According to DFT-PBEsol, monoclinic NbVAu10 [C2/m, monoclinic] (remark: not the ground state) has a conventional cell volume of 405.6 Å³ and a number of formula units Z of 2.
At the DFT-PBEsol level, orthorhombic ordered InP0.25As0.75 [Pmn2_1, orthorhombic] shows a conventional cell volume (16 atoms) of 439.6 Å³ and a volume per atom of 27.48 Å³.
At the MACE-MPA-0 (machine-learned potential) level, MnAuCuAl [F-43m] shows a conventional cell volume (16 atoms) of 236.7 Å³ and a volume per atom of 14.79 Å³.
At the BLYP level, Sc5Pb3 [P63/mcm] shows a conventional cell volume (16 atoms) of 409.3 Å³.
At the r2SCAN+U level, Sr2Fe2O5 [P4/mmm] shows a conventional cell volume (Z = 1) of 117.2 Å³.
According to r2SCAN0, cubic ScInF6 [Fm-3m, cubic] has a conventional cell volume of 536.3 Å³ and a number of formula units Z of 4.
At the DFT (LDA) level, rhombohedral Ge2Bi2Te5 [R3m, rhombohedral] shows a conventional cell volume (hexagonal axes) of 817.2 Å³ and a number of formula units Z of 3.
According to vdW-DF2, rhombohedral GeBi2SeTe3 [R3m, rhombohedral] has a conventional cell volume (hexagonal axes, 21 atoms) of 765.0 Å³ and a volume per atom of 36.43 Å³.
According to DFT-r2SCAN, orthorhombic Pt4SiGe3 [Pmm2, orthorhombic] has a conventional cell volume of 159.5 Å³ and a number of formula units Z of 1.
At the DFT-r2SCAN level, trigonal Ga2PAs [P3m1, trigonal] shows a conventional cell volume of 85.80 Å³, a number of formula units Z of 1 and a volume per atom of 21.45 Å³.
At the DFT-r2SCAN level, Sr2YRuO6 [P21/c] shows a conventional cell volume (Z = 2) of 273.6 Å³.
According to DFT-r2SCAN, monoclinic Sr2Ir2Zn3Ga [Cm, monoclinic] has a conventional cell volume (16 atoms) of 340.3 Å³.
At the DFT-r2SCAN level, rhombohedral KAsP2O8 [R-3, rhombohedral] shows a conventional cell volume (hexagonal axes) of 469.4 Å³ and a number of formula units Z of 3.
According to DFT-HSE06, trigonal ZnSb2O6 [P-31m, trigonal] has a conventional cell volume (9 atoms) of 105.2 Å³.
According to HSE12, orthorhombic CaPdAg [Imma, orthorhombic] has a conventional cell volume of 247.9 Å³ and a number of atoms in the cell of 12.
According to DFT-r2SCAN, cubic V3Mo [Fm-3m, cubic] has a conventional cell volume of 221.5 Å³, a number of atoms in the cell of 16 and a volume per atom of 13.84 Å³.